First-principles data

At the DFT (r2SCAN) level, hexagonal NiCuSi in P63/mmc shows a C11 of 306 GPa, a C12 of 194 GPa, a C13 of 106 GPa, a C33 of 324 GPa and a C44 of 43.7 GPa.

At the r2SCAN+rVV10 level, monoclinic La6Sb5As in C2/m shows a C11 of 103 GPa, a C12 of 30.6 GPa, a C13 of 43.6 GPa, a C22 of 103 GPa, a C23 of 43.6 GPa and a C33 of 89.6 GPa.

At the DFT (r2SCAN) level, tetragonal TaIr2Zn in I4/mmm shows a C11 of 358 GPa, a C12 of 217 GPa, a C13 of 230 GPa, a C33 of 399 GPa, a C44 of 139 GPa and a C66 of 178 GPa.

According to r2SCAN+rVV10, triclinic C7H7KO6S in P-1 has a C11 of 23.6 GPa, a C12 of 17.4 GPa, a C13 of 7.4 GPa, a C22 of 39.9 GPa, a C23 of 12.8 GPa and a C33 of 46.6 GPa.